We ran EAM (force field) on NiMo2W2 in P1, No. 1 and found that its unit cell volume is 75.99 Å³ and its number of atoms in the cell is 5.
We ran r²SCAN on Nb3TiLaBa4O15 in P3m1, No. 156 and found that its unit cell volume is 333.4 Å³, its number of formula units Z is 1 and its volume per atom is 13.89 Å³.